K2AuBr2Cl2 in Cmmm by GGA-PBEsol -> cell volume V (14 atoms) 430.8 Å³
tetragonal Sn4ZnTe5 in I4/mmm, #139 by MACE-MPA-0 (machine-learned potential) -> cell volume V 623.0 Å³, number of formula units Z 2, volume per atom 31.15 Å³
rhombohedral ScInN2 in R-3m, #166 by GGA-PBE -> cell volume V (hexagonal axes) 147.0 Å³, number of formula units Z 3, volume per atom 12.25 Å³
rhombohedral Ti3Mo2 in R-3m, #166 by optB88-vdW -> cell volume V (hexagonal axes) 243.3 Å³, number of atoms in the cell 15
cubic MgZrCuAg in F-43m, #216 by EAM (force field) -> cell volume V 290.5 Å³, number of atoms in the cell 16, volume per atom 18.15 Å³
tetragonal BaCd2I2Br4 in I4/mmm, #139 by r²SCAN+rVV10 -> cell volume V (Z = 2) 600.1 Å³
NaPd2Tl in P63/mmc by r2SCAN meta-GGA -> cell volume V (8 atoms) 158.6 Å³, volume per atom 19.83 Å³
hexagonal NbSiC2 in P6_3mc, #186 by GGA-PBEsol -> cell volume V 97.14 Å³, number of atoms in the cell 8, volume per atom 12.14 Å³
tetragonal CSi2 in I4_1/amd, #141 by PET-MAD-S 1.6 (machine-learned potential) -> cell volume V 152.6 Å³, number of atoms in the cell 12
hexagonal Ta6Co6Si in P6_3/mmc, #194 by r2SCAN meta-GGA -> cell volume V (26 atoms) 348.9 Å³
tetragonal VTi3C4 in I4/mmm, #139 by r2SCAN meta-GGA -> cell volume V 156.7 Å³, number of formula units Z 2
monoclinic Cd2Zn6S6TeSe in Pm, #6 by Stillinger-Weber (force field) -> cell volume V 360.5 Å³, number of formula units Z 1
cubic ReMn2Ga in Fm-3m, #225 by vdW-DF-cx -> cell volume V (16 atoms) 196.9 Å³, volume per atom 12.30 Å³
monoclinic Zn6S5O in Pm, #6 by SOGGA -> cell volume V (12 atoms) 212.5 Å³
tetragonal Mg3In13 in P4/mmm, #123 by r2SCAN meta-GGA -> cell volume V 396.8 Å³, number of formula units Z 1
hexagonal Li2CdSi in P6_3/mmc, #194 by r²SCAN+rVV10 -> cell volume V 140.9 Å³, number of formula units Z 2
tetragonal Ta4Pt in I4/m, #87 by r2SCAN meta-GGA -> cell volume V 173.7 Å³, number of formula units Z 2
hexagonal Co7Ge4 in P-6m2, #187 by r2SCAN meta-GGA -> cell volume V (Z = 1) 134.8 Å³
rhombohedral HgCdSTe in R3m, #160 by PET-OMat-S (machine-learned potential) -> cell volume V (hexagonal axes) 378.7 Å³, number of atoms in the cell 12
Na3As-type K3As by DFT-LDA -> cell volume V 271.8 Å³, number of atoms in the cell 8
rock-salt HfN in Fm-3m, #225 by PW91 -> cell volume V 93.80 Å³, number of atoms in the cell 8, volume per atom 11.72 Å³
monoclinic CsLiSe in P2_1/m, #11 by PET-MAD-S 1.6 (machine-learned potential) -> cell volume V (6 atoms) 235.0 Å³, volume per atom 39.17 Å³
tetragonal Mo2Ru3RhSi2 in I4mm, #107 by PET-OMat-S (machine-learned potential) -> cell volume V 219.0 Å³, number of formula units Z 2, volume per atom 13.69 Å³
tetragonal NaCaP in P4/nmm, #129 by r2SCAN meta-GGA -> cell volume V (6 atoms) 136.9 Å³